Computed values

When LiMnCoSn (F4̄3m) is calculated with r²SCAN, the magnetic moment per formula unit is 0.00 μB.
When Li₃HSe (Pm3̄m) is calculated with r²SCAN+rVV10, the magnetic moment per formula unit is 0.00 μB.
We ran r²SCAN on Li5NiCu2Sn3 (I-4m2) and found that its magnetic moment per formula unit is 0.00 μB.
When VRuPt (Imm2) is calculated with r²SCAN, the magnetic moment per formula unit is 0.00 μB.
We ran r²SCAN on cubic nickel diphosphide (Pa3̄) and found that its magnetic moment per formula unit is 0.00 μB.
When KSn₂P₂ (P6₃/mmc) is calculated with r²SCAN, the magnetic moment per formula unit is 0.00 μB.
When Mn₂Co₃Ga (Cmmm) is calculated with r²SCAN (remark: other calculations of this phase find no net moment), the magnetic moment per formula unit is 8.47 μB.
We ran r²SCAN on Ba₂Sr₃O(O₂)₄ (C2) and found that its magnetic moment per formula unit is 0.00 μB.
When Sr₄Ir₃C₅ (C2/m) is calculated with r²SCAN, the magnetic moment per formula unit is 0.00 μB.
When KNbWO6 (Pm) is calculated with r²SCAN, the magnetic moment per formula unit is 0.00 μB.
We ran r²SCAN on CoNi₂ (Cmcm) and found that its magnetic moment per formula unit is 3.35 μB.
When Mn4Rh4Ir3RuSi4 (P-43m) is calculated with GGA-PBEsol (remark: another spin order may be lower), the magnetic moment per formula unit is 18.62 μB.